First-principles data

hexagonal Cs4RbKAs2 (P-6m2, hexagonal) by r2SCAN+rVV10 -> distance to the convex hull 1 meV atom⁻¹, cohesive energy of the solid 1.84 eV/atom, theoretical density 3.82 g/cm3
monoclinic Zr3Sn2S8 (C2/m, monoclinic) by r2SCAN+rVV10 -> elastic shear modulus 20.6 GPa, elastic modulus 54.5 GPa, Poisson's ratio 0.32, theoretical density 4.02 g/cm3, bulk modulus 50.8 GPa, universal anisotropic index 1.4
cubic ScNi (Pm-3m, cubic) by r2SCAN -> λep 0.27, partial λ of the lowest three phonon branches relative to λ_tot 69 %, superconducting critical temperature Tc 0.00 K, superconducting critical temperature Tc (anisotropic calculation) 0.00 K, electronic heat capacity coefficient renormalised by electron-phonon coupling 3.9 mJ/(K² mol of formula units), DOS at EF summed over both spin channels 0.65 per eV per atom
orthorhombic TiRh8Sn2 (Immm, orthorhombic) by r2SCAN -> D(EF) with spin-orbit interaction 0.51 per eV per atom
Cu2ZnGeTe4 (I-42m), -4.5% uniaxial strain along [110] by HSE06 -> volume 26.8 Å³ per atom
glassy Zr0.1667Si0.1667O0.6667, V_O center, average over sites by r2SCAN (remark: the same calculation in HSE06 failed its lab check; a learned potential made the glass) -> double donor level (2+/+) above Ev 3.45 eV, donor level (+/0) above Ev 2.97 eV, acceptor level (0/-) above Ev 4.22 eV, double acceptor level (-/2-) above Ev 4.27 eV, transition level (2+/0) above Ev 3.21 eV, transition level (0/2-) above Ev 4.24 eV
cubic Y12Co6Al (Im-3, cubic) by r2SCAN -> volume 24.1 Å³ per atom
tetragonal Mn3FeCo4 (P4/mmm, tetragonal) by OFR2 -> maximum local moment m_max 2.93 Bohr magnetons, Js 2.20 T, Fermi-level spin polarization magnitude 85 %, energy of the lowest non-ferromagnetic order relative to the ferromagnetic state 104 meV per magnetic atom
delafossite PtCoO2(01-12)/bcc W(110) stack, lattice match 2 by r2SCAN+rVV10 -> ideal work of separation (W_sep) 3.65 J/m^2, shortest interatomic distance across the interface 1.98 Å, junction contact potential 0.0381 eV
monoclinic Ca3Ag7Zn4 (C2/m, monoclinic) by r2SCAN -> optical dielectric constant (real part, 633 nm) -18, absorptive part ε2 of the complex permittivity for 633 nm light 11
Rb3HPo (Pm-3m) by r2SCAN with spin–orbit coupling -> r²SCAN energy gap with spin-orbit interaction 2.13 eV
orthorhombic LaYMn2Os2P4 (C222, orthorhombic) by PBEsol -> min. optical phonon freq. at Γ (imag. as negative) 87.00 cm⁻¹
cubic Sr2Si (Fm-3m) by HSE06 -> computed energy gap 0.77 eV
C15 ZrCr2 (Fd-3m) by PBEsol -> density of electronic states g(E) within roughly 0.4 eV on either side of the Fermi level 0.837 states/eV per atom
SrCuVO4(OH) (P212121) by r2SCAN -> elastic constant C11 175 GPa, elastic constant C12 63.5 GPa, elastic constant C13 45.5 GPa, elastic constant C22 141 GPa, elastic constant C23 38.8 GPa, elastic constant C33 92.7 GPa
La2AlGe2 (C2/c) by r2SCAN -> resistivity × MFP, worst axis 50.8 ×10⁻¹⁶ Ω m², transport spin polarization -21 %
cubic Ta2OF4 (Im-3m, cubic) by r2SCAN -> E_form -2.77 eV/atom
monoclinic NiScO3 (P21/c, monoclinic) by r2SCAN+U -> elastic shear modulus 92 GPa, elastic modulus 240 GPa
Fm-3m NaF(100) on Cmcm CsCuO(100) by r2SCAN+rVV10 with HSE06 band edges -> barrier height for holes going from NaF to CsCuO -4.87 eV, barrier height for electrons going from CsCuO to NaF 1.78 eV
rhombohedral BaYSe2 (R-3m, rhombohedral) by r2SCAN+rVV10 -> plasma frequency 4.21 eV, root mean square (RMS) electron velocity on the Fermi surface 7.06 ×10⁵ m/s, ρ0λ product 20.3 ×10⁻¹⁶ Ω m², plasma frequency along the direction where it is lowest 4.11 eV, maximum plasma frequency 4.26 eV, resistivity × MFP along the best axis 19.8 ×10⁻¹⁶ Ω m²
orthorhombic TaNb14Pd (Cmmm, orthorhombic) by r2SCAN -> resistivity × MFP, worst axis 9.85 ×10⁻¹⁶ Ω m²
orthorhombic Hf3Ni2Rh (Cmmm, orthorhombic) by r2SCAN -> volume 16.3 Å³ per atom
cubic LaPb3(111)/hexagonal InN(0001)A interface by r2SCAN+rVV10 with HSE06 band edges (remark: this method failed a lab check: a barrier's change between two metals on one substrate) -> electron injection barrier -0.45 eV, hole injection barrier 1.13 eV
tetragonal Nb3In (P4/mmm, tetragonal) by r2SCAN -> mean ε2 over 800–2500 nm (interband only, no Drude term) 39